Calculated properties

| Formula | Space group | Method | Distance to the convex hull [meV per atom] | Cohesive energy [eV/atom] | D(E_F) [per eV per atom] | γ_band [mJ/(mol K²)] | Mass density [g/cm³] | Formation enthalpy with spin-orbit coupling [eV/atom] |
|---|---|---|---|---|---|---|---|---|
| Pd2Pt6In | C2/m, No. 12 | r²SCAN | 46 | 5.15 | 1.16 | 24.57 | 17.74 | -0.177 |